DFT results

derived from AMSET without the carriers' screening of phonons (r²SCAN's bands fitted to HSE06's, with spin-orbit coupling), and from the phonons' Boltzmann equation (r²SCAN+rVV10) predicts that Al2BiAs in I-42d has a ZT_max (n-type, T = 600 K, κph scaled from 300 K) of 0.213.